C7H14N4O3 (P-1, #2) by r2SCAN+rVV10 -> electron effective mass me* at 2° to [10−1] 1.1 mₑ, electron effective mass me* at 5° to [101] 3.0 mₑ, effective electron mass at 2° to the b* axis 34 mₑ
SnThLi2Br8 (P-1, #2) by r2SCAN+SOC -> r2SCAN+SOC band gap 2.98 eV